Q: What does time-dependent r2SCAN give for MgCo2O4 (Fd-3m)?
A: The energy loss at the strongest EEL peak by time-dependent density functional theory is 25.9 eV.

Task: estimate the time-dependent r2SCAN result for AlInP2 (P-4m2).
Answer: energy loss at the strongest EEL peak by time-dependent density functional theory 15.3 eV

Task: estimate the time-dependent r2SCAN result for Zr5N6 (C2/m).
Answer: energy loss at the strongest EEL peak by time-dependent density functional theory 22.1 eV